Simulation summary

r²SCAN gives a Cu_i center in melt-quenched amorphous O60Ga40 (averaged over sites) (remark: the same calculation in HSE06 failed its lab check; a learned potential made the glass; only 1 of 6 sites gave a value) a charge-state transition level (0/+1) referenced to the VBM of 3.53 eV and a charge-state transition level (-1/0) referenced to the VBM of 2.06 eV.

r²SCAN+rVV10 with HSE06 band edges gives O vacancy in SrSn2Cl6·5H2O (space group C2/c) (site 4e at 0 0.22 0.25) (remark: further charges may be stable) a charge-state transition level (0/+2) referenced to the VBM of 1.13 eV and a charge-state transition level (0/+2) under the CBM of 3.69 eV.

r²SCAN gives the Cl_O-F_O complex in α-Al2O3 a charge-state transition level (0/+2) referenced to the VBM of 6.03 eV and a charge-state transition level (-2/0) referenced to the VBM of 6.87 eV.

HSE predicts that a W_Ta center in orthorhombic ScTaO4 (space group Pnc2) has a charge-state transition level (0/+1) referenced to the VBM of 3.56 eV, a charge-state transition level (0/+1) under the CBM of 1.68 eV, a charge-state transition level (-1/0) referenced to the VBM of 4.37 eV, a charge-state transition level (-1/0) under the CBM of 0.87 eV, a charge-state transition level (-2/-1) referenced to the VBM of 4.84 eV and a charge-state transition level (-2/-1) under the CBM of 0.40 eV.

DD-RSH-CAM gives a V_H center in triclinic C9H10N4S2 (space group P-1) (2i site at (0.13, 0.06, 0.0)) a charge-state transition level (0/+1) referenced to the VBM of 0.98 eV, a charge-state transition level (0/+1) under the CBM of 4.91 eV, a charge-state transition level (-1/0) referenced to the VBM of 4.25 eV and a charge-state transition level (-1/0) under the CBM of 1.64 eV.

r²SCAN+rVV10 with HSE06 band edges gives H vacancy in C2H9BKN (space group P21/c) (site 4e at 0.1 0.54 0.23) (remark: further charges may be stable) a charge-state transition level (0/+1) referenced to the VBM of 2.43 eV, a charge-state transition level (0/+1) under the CBM of 2.59 eV, a charge-state transition level (-1/0) referenced to the VBM of 4.46 eV and a charge-state transition level (-1/0) under the CBM of 0.56 eV.

HSE gives a Si_i center in zircon (ZrSiO4) a charge-state transition level (+2/+4) referenced to the VBM of 4.15 eV, a charge-state transition level (+2/+4) under the CBM of 2.29 eV, a charge-state transition level (0/+2) referenced to the VBM of 4.72 eV, a charge-state transition level (0/+2) under the CBM of 1.72 eV, a charge-state transition level (-2/0) referenced to the VBM of 5.35 eV and a charge-state transition level (-2/0) under the CBM of 1.09 eV.

HSE predicts that In vacancy in monoclinic InSe (space group C2/m) (remark: further charges may be stable) has a charge-state transition level (+1/+3) referenced to the VBM of 0.16 eV, a charge-state transition level (+1/+3) under the CBM of 1.41 eV, a charge-state transition level (-1/+1) referenced to the VBM of 0.47 eV, a charge-state transition level (-1/+1) under the CBM of 1.11 eV, a charge-state transition level (-2/-1) referenced to the VBM of 0.80 eV and a charge-state transition level (-2/-1) under the CBM of 0.77 eV.

DD-RSH-CAM predicts that a Mg_Ga center in orthorhombic GaAlO3 (space group Pna2_1) (4a (0.18, 0.84, 0.19)) (remark: further charges may be stable) has a charge-state transition level (-1/0) referenced to the VBM of 2.47 eV and a charge-state transition level (-1/0) under the CBM of 4.53 eV.

r²SCAN+rVV10 with HSE06 band edges gives a H_i center in alpha-V2O5 a charge-state transition level (0/+1) referenced to the VBM of 2.45 eV and a charge-state transition level (0/+1) under the CBM of 0.81 eV.

r²SCAN with HSE06 band edges gives a Cu_i center in orthorhombic W2O3(PO4)2 (space group Pnma) (remark: further charges may be stable) a charge-state transition level (+1/+2) referenced to the VBM of 2.02 eV, a charge-state transition level (+1/+2) under the CBM of 1.94 eV, a charge-state transition level (0/+1) referenced to the VBM of 3.87 eV and a charge-state transition level (0/+1) under the CBM of 0.08 eV.

r²SCAN with HSE06 band edges predicts that an Al_Zn center in defect chalcopyrite ZnAl2Se4 (remark: further charges may be stable) has a charge-state transition level (-1/+1) referenced to the VBM of 3.09 eV and a charge-state transition level (-1/+1) under the CBM of 0.21 eV.